compound; space group; method; remark; result
TiNbCl8; C2; r²SCAN+rVV10; -; net moment 0.00 μB/formula unit
Ga4Co7Mo2Nb2; P-42_1m, #113; r2SCAN meta-GGA; -; total magnetic moment 7.00 μB per formula unit
FePdSb4; P2/m; r2SCAN meta-GGA; -; magnetic moment 0.00 μB/formula unit
MgCoHf4; P4/mmm, #123; optPBE-vdW; -; total spin moment per formula unit 0.42 μB
tetragonal Fe8Sr8O23; -; r²SCAN+U; the magnetic order is undecided; total spin moment 26.00 μB/formula unit
LiBrO3; Pnma, #62; r2SCAN meta-GGA; -; total magnetic moment per formula unit 0.00 μB
CuNdO3; Pm-3m, #221; DFT (PBEsol); another spin order may be lower; magnetic moment 2.83 μB per formula unit
MnCd3S4; Pmm2, #25; r²SCAN+rVV10; -; total spin moment 0.00 μB/formula unit
RuScSr2O6; C2/m, #12; r2SCAN meta-GGA; -; net moment 0.00 μB per formula unit
SnAg2Te2S; Cmc2_1, #36; HSE06+D3; -; total magnetic moment 0.00 μB/formula unit
Cu2Al; Cmcm; r2SCAN meta-GGA; -; net magnetic moment per formula unit 0.00 μB
VHf4; C2/m, #12; DFT (PBEsol); another spin order may be lower; total magnetic moment per formula unit 1.47 μB